Calculated properties

According to r2SCAN+U+rVV10, rhombohedral Mg3MnI8 [R-3m, no. 166] has a Mn quadrupolar coupling magnitude of 0.216 MHz and a highest ν_NQR(Mn) of 0.063 MHz.
At the DFT-r2SCAN level, orthorhombic HfZrB3 [Cmcm, no. 63] shows a Zr quadrupolar coupling magnitude of 16.7 MHz and a highest ν_NQR(Zr) of 5.01 MHz.
According to r2SCAN+rVV10, hexagonal CsEuS2 [P6_3/mmc, no. 194] has a S quadrupolar coupling magnitude of 2.61 MHz and a highest ν_NQR(S) of 1.30 MHz.
According to r2SCAN+rVV10, PbIn2Br2Cl2 [C2/m] has a Cl quadrupolar coupling magnitude of 10.2 MHz and a highest ν_NQR(Cl) of 5.32 MHz.
At the DFT-r2SCAN level, tetragonal TiGaAl [I4_1/amd, no. 141] shows a Ga quadrupolar coupling magnitude of 35.0 MHz, a highest ν_NQR(Ga) of 17.5 MHz, an aluminum electric field gradient (V_zz) of 1.94 ×10²¹ V/m², an asymmetry parameter of the electric field gradient at Al of 0.75, an Al quadrupolar coupling magnitude of 6.88 MHz and a highest ν_NQR(Al) of 1.90 MHz.
At the DFT-r2SCAN level, cubic Nb3Al3N [Fd-3m, no. 227] shows a N quadrupolar coupling magnitude of 0.052 MHz and a highest ν_NQR(N) of 0.039 MHz.
At the DFT-r2SCAN level, Ca2ScNbO6 [P21/c] shows a Sc quadrupolar coupling magnitude of 3.31 MHz, a highest ν_NQR(Sc) of 0.641 MHz, a niobium electric field gradient (V_zz) of -1.73 ×10²¹ V/m², an asymmetry parameter of the electric field gradient at Nb of 0.94, a Nb quadrupolar coupling magnitude of 13.4 MHz and a highest ν_NQR(Nb) of 2.06 MHz.
At the r2SCAN+rVV10 level, triclinic C12H16N2OS [P-1, no. 2] shows a S quadrupolar coupling magnitude of 33.9 MHz and a highest ν_NQR(S) of 18.5 MHz.
According to r2SCAN+rVV10, C7H5Cl5OTi [P-1] has an O quadrupolar coupling magnitude of 8.24 MHz and a highest ν_NQR(O) of 2.38 MHz.
At the DFT-r2SCAN level, Sr3MgPtO6 [R-3c] shows a Mg quadrupolar coupling magnitude of 5.64 MHz, a highest ν_NQR(Mg) of 1.69 MHz, an oxygen electric field gradient (V_zz) of 11.2 ×10²¹ V/m², an asymmetry parameter of the electric field gradient at O of 0.13, an O quadrupolar coupling magnitude of 6.91 MHz and a highest ν_NQR(O) of 2.06 MHz.
At the r2SCAN+rVV10 level, triclinic C14H28CuN2O12S2 [P-1, no. 2] shows a Cu quadrupolar coupling magnitude of 87.3 MHz, a highest ν_NQR(Cu) of 43.7 MHz, a sulfur electric field gradient (V_zz) of 1.86 ×10²¹ V/m², an asymmetry parameter of the electric field gradient at S of 0.28, a S quadrupolar coupling magnitude of 3.12 MHz and a highest ν_NQR(S) of 1.58 MHz.
According to DFT-r2SCAN, orthorhombic Mg2NiIn2 [Ibam, no. 72] has a Ni quadrupolar coupling magnitude of 6.98 MHz, a highest ν_NQR(Ni) of 3.49 MHz, an indium electric field gradient (V_zz) of -10.8 ×10²¹ V/m², an asymmetry parameter of the electric field gradient at In of 0.37, an In quadrupolar coupling magnitude of 202 MHz and a highest ν_NQR(In) of 33.3 MHz.
According to r2SCAN+U, GaVO2 [C2/m] has a V quadrupolar coupling magnitude of 7.94 MHz, a highest ν_NQR(V) of 1.54 MHz, an oxygen electric field gradient (V_zz) of 4.87 ×10²¹ V/m², an asymmetry parameter of the electric field gradient at O of 0.18, an O quadrupolar coupling magnitude of 3.02 MHz and a highest ν_NQR(O) of 0.900 MHz.
According to DFT-r2SCAN, orthorhombic Ba2NbO3N [Cmcm, no. 63] has a Nb quadrupolar coupling magnitude of 9.07 MHz, a highest ν_NQR(Nb) of 1.46 MHz, a nitrogen electric field gradient (V_zz) of -2.87 ×10²¹ V/m², an asymmetry parameter of the electric field gradient at N of 0.28, a N quadrupolar coupling magnitude of 1.42 MHz and a highest ν_NQR(N) of 1.16 MHz.
At the DFT-r2SCAN level, tetragonal Ru2AlSi [P4/mmm, no. 123] shows an Al quadrupolar coupling magnitude of 2.30 MHz, a highest ν_NQR(Al) of 0.691 MHz, a silicon electric field gradient (V_zz) of -0.66 ×10²¹ V/m² and an asymmetry parameter of the electric field gradient at Si of 0.00.
According to r2SCAN+rVV10, monoclinic CsScBr4 [C2/c, no. 15] has a Sc quadrupolar coupling magnitude of 6.29 MHz and a highest ν_NQR(Sc) of 1.34 MHz.
At the DFT-r2SCAN level, tetragonal Ti8Co2PdSb4 [I-42m, no. 121] shows a Co quadrupolar coupling magnitude of 13.9 MHz, a highest ν_NQR(Co) of 2.91 MHz, a palladium electric field gradient (V_zz) of -1.08 ×10²¹ V/m², an asymmetry parameter of the electric field gradient at Pd of 0.00, a Pd quadrupolar coupling magnitude of 17.3 MHz and a highest ν_NQR(Pd) of 5.19 MHz.
At the DFT-r2SCAN level, tau-Zr(HPO4)2 shows a H quadrupolar coupling magnitude of 0.264 MHz, a highest ν_NQR(H) of 0.205 MHz, a phosphorus electric field gradient (V_zz) of 2.93 ×10²¹ V/m² and an asymmetry parameter of the electric field gradient at P of 0.18.
At the DFT-r2SCAN level, Ca2PdPt4Sb3 [P-4m2] shows a Pd quadrupolar coupling magnitude of 10.4 MHz and a highest ν_NQR(Pd) of 3.13 MHz.
According to DFT-r2SCAN, rhombohedral ScCuAu4Al2 [R-3m, no. 166] has an Al quadrupolar coupling magnitude of 5.01 MHz and a highest ν_NQR(Al) of 1.50 MHz.
According to DFT-r2SCAN, rhombohedral Ir3Zn2Ga2 [R-3m, no. 166] has a Ga quadrupolar coupling magnitude of 32.8 MHz and a highest ν_NQR(Ga) of 16.4 MHz.
According to r2SCAN+U, monoclinic LiUBrF4 [C2/m, no. 12] has a Br quadrupolar coupling magnitude of 68.6 MHz and a highest ν_NQR(Br) of 39.2 MHz.
At the DFT-r2SCAN level, CuGaSeS [I212121] shows a Ga quadrupolar coupling magnitude of 2.23 MHz, a highest ν_NQR(Ga) of 1.12 MHz, a selenium electric field gradient (V_zz) of -16.9 ×10²¹ V/m², an asymmetry parameter of the electric field gradient at Se of 0.86, a sulfur electric field gradient (V_zz) of -7.77 ×10²¹ V/m² and an asymmetry parameter of the electric field gradient at S of 0.71.
According to DFT-r2SCAN, CaIr2Al2 [P4/mbm] has an Al quadrupolar coupling magnitude of 4.36 MHz and a highest ν_NQR(Al) of 1.31 MHz.